At the HSE06 + SOC level, the interface of MgS$_{1-x}$Se$_x$ (x = 0.875) with In$_x$Al$_{1-x}$P (x = 0.875) on In$_{0.875}$Al$_{0.125}$P(110) (remark: this method failed a lab check: barrier for electrons) shows a conduction band offset E$_c$(In$_{0.875}$Al$_{0.125}$P) − E$_c$(MgS$_{0.125}$Se$_{0.875}$) of -0.548 eV.
According to a dielectric-dependent hybrid + SOC, the interface of β-Al$_{0.5}$In$_{0.25}$Ga$_{1.25}$O$_3$ with β-Al$_{1.25}$In$_{0.25}$Ga$_{0.5}$O$_3$ on β-Ga$_2$O$_3$(−201) has a conduction band offset E$_c$(β-Al$_{1.25}$In$_{0.25}$Ga$_{0.5}$O$_3$) − E$_c$(β-Al$_{0.5}$In$_{0.25}$Ga$_{1.25}$O$_3$) of 0.479 eV, a computed energy gap of β-Al$_{0.5}$In$_{0.25}$Ga$_{1.25}$O$_3$ of 5.183 eV and a computed energy gap of β-Al$_{1.25}$In$_{0.25}$Ga$_{0.5}$O$_3$ of 5.958 eV.
According to HSE06 + SOC, the interface of InSb with InP$_{1-x}$Sb$_x$ (x = 0.75) on InSb(001) (remark: a layer has next to no gap) has a conduction band offset E$_c$(InP$_{0.25}$Sb$_{0.75}$) − E$_c$(InSb) of -0.203 eV, a valence band offset E$_v$(InSb) − E$_v$(InP$_{0.25}$Sb$_{0.75}$) of 0.029 eV, a computed energy gap of InSb of 0.077 eV and a computed energy gap of InP$_{0.25}$Sb$_{0.75}$ of -0.097 eV.
According to HSE06 + SOC, the interface of Al$_x$Ga$_{1-x}$Sb (x = 0.5) with In$_x$Ga$_{1-x}$Sb (x = 0.0625) on InAs(001) has a conduction band offset E$_c$(In$_{0.0625}$Ga$_{0.9375}$Sb) − E$_c$(Al$_{0.5}$Ga$_{0.5}$Sb) of -0.420 eV, a valence band offset E$_v$(Al$_{0.5}$Ga$_{0.5}$Sb) − E$_v$(In$_{0.0625}$Ga$_{0.9375}$Sb) of -0.241 eV, a computed energy gap of Al$_{0.5}$Ga$_{0.5}$Sb of 1.177 eV and a computed energy gap of In$_{0.0625}$Ga$_{0.9375}$Sb of 0.516 eV.
At the HSE06 + SOC level, the interface of In$_x$Ga$_{1-x}$Sb (x = 0.25) with AlSb on GaSb(001) shows a conduction band offset E$_c$(AlSb) − E$_c$(In$_{0.25}$Ga$_{0.75}$Sb) of 0.540 eV, a valence band offset E$_v$(In$_{0.25}$Ga$_{0.75}$Sb) − E$_v$(AlSb) of 0.516 eV, a computed energy gap of In$_{0.25}$Ga$_{0.75}$Sb of 0.400 eV and a computed energy gap of AlSb of 1.456 eV.
At the HSE06 + SOC level, the interface of In$_{0.375}$Al$_{0.5}$Ga$_{0.125}$P with In$_x$Ga$_{1-x}$P (x = 0.375) on GaAs$_{0.5}$P$_{0.5}$(001) shows a conduction band offset E$_c$(In$_{0.375}$Ga$_{0.625}$P) − E$_c$(In$_{0.375}$Al$_{0.5}$Ga$_{0.125}$P) of 0.225 eV, a valence band offset E$_v$(In$_{0.375}$Al$_{0.5}$Ga$_{0.125}$P) − E$_v$(In$_{0.375}$Ga$_{0.625}$P) of -0.273 eV, a computed energy gap of In$_{0.375}$Al$_{0.5}$Ga$_{0.125}$P of 2.150 eV and a computed energy gap of In$_{0.375}$Ga$_{0.625}$P of 2.102 eV.
According to a dielectric-dependent hybrid + SOC, the interface of Sr$_x$Ca$_{1-x}$SnO$_3$ (x = 0.5) with AgTaO$_3$ on SrTiO$_3$(001) (remark: this method failed a lab check: barrier for electrons) has a conduction band offset E$_c$(AgTaO$_3$) − E$_c$(Sr$_{0.5}$Ca$_{0.5}$SnO$_3$) of -0.420 eV.
According to HSE06 + SOC, GaAs0.3125P0.6875/In0.875Ga0.125P on GaAs(001) has a conduction band offset E$_c$(In$_{0.875}$Ga$_{0.125}$P) − E$_c$(GaAs$_{0.3125}$P$_{0.6875}$) of -0.300 eV, a valence band offset E$_v$(GaAs$_{0.3125}$P$_{0.6875}$) − E$_v$(In$_{0.875}$Ga$_{0.125}$P) of 0.137 eV, a computed energy gap of GaAs$_{0.3125}$P$_{0.6875}$ of 1.656 eV and a computed energy gap of In$_{0.875}$Ga$_{0.125}$P of 1.493 eV.
At the HSE06 + SOC level, the interface of Al$_{0.125}$Ga$_{0.875}$As$_{0.8125}$P$_{0.1875}$ with Al$_{0.25}$Ga$_{0.75}$As$_{0.375}$P$_{0.625}$ on GaAs(001) shows a conduction band offset E$_c$(Al$_{0.25}$Ga$_{0.75}$As$_{0.375}$P$_{0.625}$) − E$_c$(Al$_{0.125}$Ga$_{0.875}$As$_{0.8125}$P$_{0.1875}$) of -0.00844 eV, a valence band offset E$_v$(Al$_{0.125}$Ga$_{0.875}$As$_{0.8125}$P$_{0.1875}$) − E$_v$(Al$_{0.25}$Ga$_{0.75}$As$_{0.375}$P$_{0.625}$) of 0.188 eV, a computed energy gap of Al$_{0.125}$Ga$_{0.875}$As$_{0.8125}$P$_{0.1875}$ of 1.60 eV and a computed energy gap of Al$_{0.25}$Ga$_{0.75}$As$_{0.375}$P$_{0.625}$ of 1.78 eV.
At the HSE06 + SOC level, the interface of In$_{0.25}$Ga$_{0.75}$As$_{0.8125}$P$_{0.1875}$ with Al$_x$Ga$_{1-x}$As (x = 0.375) on GaAs(001) shows a conduction band offset E$_c$(Al$_{0.375}$Ga$_{0.625}$As) − E$_c$(In$_{0.25}$Ga$_{0.75}$As$_{0.8125}$P$_{0.1875}$) of 0.439 eV, a valence band offset E$_v$(In$_{0.25}$Ga$_{0.75}$As$_{0.8125}$P$_{0.1875}$) − E$_v$(Al$_{0.375}$Ga$_{0.625}$As) of 0.208 eV, a computed energy gap of In$_{0.25}$Ga$_{0.75}$As$_{0.8125}$P$_{0.1875}$ of 1.17 eV and a computed energy gap of Al$_{0.375}$Ga$_{0.625}$As of 1.81 eV.
At the a dielectric-dependent hybrid + SOC level, BiLuO3/Ba0.5Pb0.5HfO3 on BiLuO3(001) (remark: this method failed a lab check: barrier for electrons) shows a conduction band offset E$_c$(Ba$_{0.5}$Pb$_{0.5}$HfO$_3$) − E$_c$(BiLuO$_3$) of 0.485 eV.
At the HSE06 + SOC level, the interface of AlAs$_{1-x}$P$_x$ (x = 0.3125) with In$_x$Al$_{1-x}$P (x = 0.125) on GaAs(001) shows a conduction band offset E$_c$(In$_{0.125}$Al$_{0.875}$P) − E$_c$(AlAs$_{0.6875}$P$_{0.3125}$) of -0.172 eV, a valence band offset E$_v$(AlAs$_{0.6875}$P$_{0.3125}$) − E$_v$(In$_{0.125}$Al$_{0.875}$P) of 0.191 eV, a computed energy gap of AlAs$_{0.6875}$P$_{0.3125}$ of 1.930 eV and a computed energy gap of In$_{0.125}$Al$_{0.875}$P of 1.949 eV.
According to HSE06 + SOC, the interface of ZnSe$_{1-x}$Te$_x$ (x = 0.9375) with In$_x$Ga$_{1-x}$As (x = 0.75) on In$_{0.75}$Ga$_{0.25}$As(110) (remark: this method failed a lab check: barrier for electrons) has a conduction band offset E$_c$(In$_{0.75}$Ga$_{0.25}$As) − E$_c$(ZnSe$_{0.0625}$Te$_{0.9375}$) of -1.464 eV.
At the HSE06 + SOC level, the interface of In$_{0.5}$Al$_{0.5}$As$_{0.4375}$P$_{0.5625}$ with In$_{0.3125}$Ga$_{0.6875}$As$_{0.875}$P$_{0.125}$ on InP(001) shows a conduction band offset E$_c$(In$_{0.3125}$Ga$_{0.6875}$As$_{0.875}$P$_{0.125}$) − E$_c$(In$_{0.5}$Al$_{0.5}$As$_{0.4375}$P$_{0.5625}$) of -0.676 eV, a valence band offset E$_v$(In$_{0.5}$Al$_{0.5}$As$_{0.4375}$P$_{0.5625}$) − E$_v$(In$_{0.3125}$Ga$_{0.6875}$As$_{0.875}$P$_{0.125}$) of -0.455 eV, a computed energy gap of In$_{0.5}$Al$_{0.5}$As$_{0.4375}$P$_{0.5625}$ of 1.802 eV and a computed energy gap of In$_{0.3125}$Ga$_{0.6875}$As$_{0.875}$P$_{0.125}$ of 0.672 eV.
According to HSE06 + SOC, the interface of Si$_{1-x}$Ge$_x$ (x = 0.40625) with Si on Si(001) has a conduction band offset E$_c$(Si) − E$_c$(Si$_{0.59375}$Ge$_{0.40625}$) of -0.137 eV, a valence band offset E$_v$(Si$_{0.59375}$Ge$_{0.40625}$) − E$_v$(Si) of 0.429 eV, a computed energy gap of Si$_{0.59375}$Ge$_{0.40625}$ of 0.831 eV and a computed energy gap of Si of 1.12 eV.
According to HSE06 + SOC, the interface of In$_x$Al$_{1-x}$Sb (x = 0.625) with In$_{0.5}$Al$_{0.25}$Ga$_{0.25}$As$_{0.125}$Sb$_{0.875}$ on In$_{0.5}$Al$_{0.5}$Sb(001) has a conduction band offset E$_c$(In$_{0.5}$Al$_{0.25}$Ga$_{0.25}$As$_{0.125}$Sb$_{0.875}$) − E$_c$(In$_{0.625}$Al$_{0.375}$Sb) of -0.311 eV, a valence band offset E$_v$(In$_{0.625}$Al$_{0.375}$Sb) − E$_v$(In$_{0.5}$Al$_{0.25}$Ga$_{0.25}$As$_{0.125}$Sb$_{0.875}$) of -0.0272 eV, a computed energy gap of In$_{0.625}$Al$_{0.375}$Sb of 0.776 eV and a computed energy gap of In$_{0.5}$Al$_{0.25}$Ga$_{0.25}$As$_{0.125}$Sb$_{0.875}$ of 0.438 eV.
According to HSE06 + SOC, InAs0.125P0.875/In0.5625Ga0.4375As on InP(110) has a conduction band offset E$_c$(In$_{0.5625}$Ga$_{0.4375}$As) − E$_c$(InAs$_{0.125}$P$_{0.875}$) of -0.278 eV, a valence band offset E$_v$(InAs$_{0.125}$P$_{0.875}$) − E$_v$(In$_{0.5625}$Ga$_{0.4375}$As) of -0.358 eV, a computed energy gap of InAs$_{0.125}$P$_{0.875}$ of 1.244 eV and a computed energy gap of In$_{0.5625}$Ga$_{0.4375}$As of 0.608 eV.
At the HSE06 + SOC level, the interface of Al$_x$Ga$_{1-x}$N (x = 0.8125) with Al$_x$Ga$_{1-x}$N (x = 0.5625) on GaN(0001) shows a conduction band offset E$_c$(Al$_{0.5625}$Ga$_{0.4375}$N) − E$_c$(Al$_{0.8125}$Ga$_{0.1875}$N) of -0.360 eV, a computed energy gap of Al$_{0.8125}$Ga$_{0.1875}$N of 4.669 eV and a computed energy gap of Al$_{0.5625}$Ga$_{0.4375}$N of 4.217 eV.
According to HSE06 + SOC, the interface of Ge with Si$_{1-x}$Ge$_x$ (x = 0.96875) on Ge(110) has a conduction band offset E$_c$(Si$_{0.03125}$Ge$_{0.96875}$) − E$_c$(Ge) of -0.0139 eV, a valence band offset E$_v$(Ge) − E$_v$(Si$_{0.03125}$Ge$_{0.96875}$) of 0.0214 eV, a computed energy gap of Ge of 0.716 eV and a computed energy gap of Si$_{0.03125}$Ge$_{0.96875}$ of 0.724 eV.
At the HSE06 + SOC level, the interface of Hg$_{0.375}$Mg$_{0.625}$S$_{0.8125}$Se$_{0.1875}$ with CdS on InP(001) shows a conduction band offset E$_c$(CdS) − E$_c$(Hg$_{0.375}$Mg$_{0.625}$S$_{0.8125}$Se$_{0.1875}$) of -0.131 eV, a valence band offset E$_v$(Hg$_{0.375}$Mg$_{0.625}$S$_{0.8125}$Se$_{0.1875}$) − E$_v$(CdS) of 0.080 eV, a computed energy gap of Hg$_{0.375}$Mg$_{0.625}$S$_{0.8125}$Se$_{0.1875}$ of 2.143 eV and a computed energy gap of CdS of 2.092 eV.
According to HSE06 + SOC, the interface of In$_x$Ga$_{1-x}$As (x = 0.5) with Al$_{0.375}$Ga$_{0.625}$As$_{0.6875}$Sb$_{0.3125}$ on AlAs(001) has a conduction band offset E$_c$(Al$_{0.375}$Ga$_{0.625}$As$_{0.6875}$Sb$_{0.3125}$) − E$_c$(In$_{0.5}$Ga$_{0.5}$As) of 0.698 eV, a valence band offset E$_v$(In$_{0.5}$Ga$_{0.5}$As) − E$_v$(Al$_{0.375}$Ga$_{0.625}$As$_{0.6875}$Sb$_{0.3125}$) of -0.112 eV, a computed energy gap of In$_{0.5}$Ga$_{0.5}$As of 0.767 eV and a computed energy gap of Al$_{0.375}$Ga$_{0.625}$As$_{0.6875}$Sb$_{0.3125}$ of 1.35 eV.
At the HSE06 + SOC level, the interface of InAs$_{1-x}$Sb$_x$ (x = 0.375) with GaSb on Al$_{0.1875}$Ga$_{0.8125}$Sb(001) (remark: a layer has next to no gap) shows a conduction band offset E$_c$(GaSb) − E$_c$(InAs$_{0.625}$Sb$_{0.375}$) of 0.722 eV, a valence band offset E$_v$(InAs$_{0.625}$Sb$_{0.375}$) − E$_v$(GaSb) of -0.177 eV, a computed energy gap of InAs$_{0.625}$Sb$_{0.375}$ of 0.022 eV and a computed energy gap of GaSb of 0.566 eV.
According to HSE06 + SOC, the interface of In$_x$Ga$_{1-x}$Sb (x = 0.1875) with In$_x$Al$_{1-x}$Sb (x = 0.125) on InAs$_{0.875}$Sb$_{0.125}$(001) has a conduction band offset E$_c$(In$_{0.125}$Al$_{0.875}$Sb) − E$_c$(In$_{0.1875}$Ga$_{0.8125}$Sb) of 0.606 eV, a valence band offset E$_v$(In$_{0.1875}$Ga$_{0.8125}$Sb) − E$_v$(In$_{0.125}$Al$_{0.875}$Sb) of 0.392 eV, a computed energy gap of In$_{0.1875}$Ga$_{0.8125}$Sb of 0.404 eV and a computed energy gap of In$_{0.125}$Al$_{0.875}$Sb of 1.40 eV.
At the HSE06 + SOC level, the interface of Al$_x$Ga$_{1-x}$Sb (x = 0.625) with Al$_x$Ga$_{1-x}$Sb (x = 0.9375) on GaSb(001) shows a conduction band offset E$_c$(Al$_{0.9375}$Ga$_{0.0625}$Sb) − E$_c$(Al$_{0.625}$Ga$_{0.375}$Sb) of -0.021 eV, a valence band offset E$_v$(Al$_{0.625}$Ga$_{0.375}$Sb) − E$_v$(Al$_{0.9375}$Ga$_{0.0625}$Sb) of 0.143 eV, a computed energy gap of Al$_{0.625}$Ga$_{0.375}$Sb of 1.302 eV and a computed energy gap of Al$_{0.9375}$Ga$_{0.0625}$Sb of 1.423 eV.
At the HSE06 + SOC level, the interface of Hg$_{0.25}$Cd$_{0.5625}$Mg$_{0.1875}$S with ZnSe$_{1-x}$Te$_x$ (x = 0.25) on GaAs(110) shows a conduction band offset E$_c$(ZnSe$_{0.75}$Te$_{0.25}$) − E$_c$(Hg$_{0.25}$Cd$_{0.5625}$Mg$_{0.1875}$S) of 0.934 eV, a valence band offset E$_v$(Hg$_{0.25}$Cd$_{0.5625}$Mg$_{0.1875}$S) − E$_v$(ZnSe$_{0.75}$Te$_{0.25}$) of -0.866 eV, a computed energy gap of Hg$_{0.25}$Cd$_{0.5625}$Mg$_{0.1875}$S of 1.88 eV and a computed energy gap of ZnSe$_{0.75}$Te$_{0.25}$ of 1.95 eV.
At the HSE06 + SOC level, the interface of CdSe with Hg$_{0.625}$Cd$_{0.375}$S$_{0.8125}$Te$_{0.1875}$ on GaSb(001) shows a conduction band offset E$_c$(Hg$_{0.625}$Cd$_{0.375}$S$_{0.8125}$Te$_{0.1875}$) − E$_c$(CdSe) of -0.543 eV, a valence band offset E$_v$(CdSe) − E$_v$(Hg$_{0.625}$Cd$_{0.375}$S$_{0.8125}$Te$_{0.1875}$) of -0.270 eV, a computed energy gap of CdSe of 1.388 eV and a computed energy gap of Hg$_{0.625}$Cd$_{0.375}$S$_{0.8125}$Te$_{0.1875}$ of 0.575 eV.
According to HSE06 + SOC, the interface of Ge$_{1-x}$Sn$_x$ (x = 0.09375) with Si$_{0.21875}$Ge$_{0.75}$Sn$_{0.03125}$ on Ge(001) has a conduction band offset E$_c$(Si$_{0.21875}$Ge$_{0.75}$Sn$_{0.03125}$) − E$_c$(Ge$_{0.90625}$Sn$_{0.09375}$) of 0.064 eV, a valence band offset E$_v$(Ge$_{0.90625}$Sn$_{0.09375}$) − E$_v$(Si$_{0.21875}$Ge$_{0.75}$Sn$_{0.03125}$) of 0.316 eV, a computed energy gap of Ge$_{0.90625}$Sn$_{0.09375}$ of 0.459 eV and a computed energy gap of Si$_{0.21875}$Ge$_{0.75}$Sn$_{0.03125}$ of 0.838 eV.
According to HSE06 + SOC, the interface of GaAs$_{1-x}$Sb$_x$ (x = 0.5625) with In$_{0.8125}$Al$_{0.1875}$As$_{0.4375}$P$_{0.5625}$ on InAs$_{0.4375}$P$_{0.5625}$(110) has a conduction band offset E$_c$(In$_{0.8125}$Al$_{0.1875}$As$_{0.4375}$P$_{0.5625}$) − E$_c$(GaAs$_{0.4375}$Sb$_{0.5625}$) of -0.108 eV, a valence band offset E$_v$(GaAs$_{0.4375}$Sb$_{0.5625}$) − E$_v$(In$_{0.8125}$Al$_{0.1875}$As$_{0.4375}$P$_{0.5625}$) of 0.723 eV, a computed energy gap of GaAs$_{0.4375}$Sb$_{0.5625}$ of 0.487 eV and a computed energy gap of In$_{0.8125}$Al$_{0.1875}$As$_{0.4375}$P$_{0.5625}$ of 1.101 eV.
At the HSE06 + SOC level, In0.625Al0.375P/Al0.0625Ga0.9375As on In0.0625Ga0.9375As(001) shows a conduction band offset E$_c$(Al$_{0.0625}$Ga$_{0.9375}$As) − E$_c$(In$_{0.625}$Al$_{0.375}$P) of -0.310 eV, a valence band offset E$_v$(In$_{0.625}$Al$_{0.375}$P) − E$_v$(Al$_{0.0625}$Ga$_{0.9375}$As) of -0.602 eV, a computed energy gap of In$_{0.625}$Al$_{0.375}$P of 2.228 eV and a computed energy gap of Al$_{0.0625}$Ga$_{0.9375}$As of 1.316 eV.
At the HSE06 + SOC level, the interface of GaP with GaAs$_{1-x}$P$_x$ (x = 0.9375) on GaP(001) shows a conduction band offset E$_c$(GaAs$_{0.0625}$P$_{0.9375}$) − E$_c$(GaP) of -0.00394 eV, a valence band offset E$_v$(GaP) − E$_v$(GaAs$_{0.0625}$P$_{0.9375}$) of -0.0606 eV, a computed energy gap of GaP of 2.22 eV and a computed energy gap of GaAs$_{0.0625}$P$_{0.9375}$ of 2.15 eV.
At the HSE06 + SOC level, the interface of Al$_x$Ga$_{1-x}$Sb (x = 0.3125) with In$_x$Ga$_{1-x}$As (x = 0.9375) on In$_{0.9375}$Ga$_{0.0625}$As(001) shows a conduction band offset E$_c$(In$_{0.9375}$Ga$_{0.0625}$As) − E$_c$(Al$_{0.3125}$Ga$_{0.6875}$Sb) of -1.216 eV, a valence band offset E$_v$(Al$_{0.3125}$Ga$_{0.6875}$Sb) − E$_v$(In$_{0.9375}$Ga$_{0.0625}$As) of 0.535 eV, a computed energy gap of Al$_{0.3125}$Ga$_{0.6875}$Sb of 0.997 eV and a computed energy gap of In$_{0.9375}$Ga$_{0.0625}$As of 0.317 eV.
At the HSE06 + SOC level, In0.75Al0.25As/InAs0.75Sb0.25 on AlSb(001) shows a conduction band offset E$_c$(InAs$_{0.75}$Sb$_{0.25}$) − E$_c$(In$_{0.75}$Al$_{0.25}$As) of -0.240 eV, a valence band offset E$_v$(In$_{0.75}$Al$_{0.25}$As) − E$_v$(InAs$_{0.75}$Sb$_{0.25}$) of -0.228 eV, a computed energy gap of In$_{0.75}$Al$_{0.25}$As of 0.524 eV and a computed energy gap of InAs$_{0.75}$Sb$_{0.25}$ of 0.056 eV.